[r²SCAN] AlSbO4 (Pnc2): volume of the conventional unit cell (Z = 2) = 120.8 Å³
[r²SCAN+U] KV(SO4)2 (C2/m): unit cell volume (24 atoms) = 331.9 Å³, volume per atom = 13.83 Å³